compound; space group; method; calculated least direct gap [eV]; calculated band gap with spin-orbit coupling [eV]
Ag3 Bi1 Se4; No. 13; HSE06 hybrid DFT; 0.71; 0.00